DFT results

* vertical CdPSe₃/InSe heterostructure of monolayers: HSE06 with r2SCAN's spin-orbit shift calculated energy gap of InSe 2.39 eV, calculated energy gap of CdPSe₃ 2.37 eV
* vertical ZrS₂/HfNBr heterostructure of monolayers: HSE06 with r2SCAN's spin-orbit shift calculated energy gap of HfNBr 2.97 eV, calculated energy gap of ZrS₂ 1.98 eV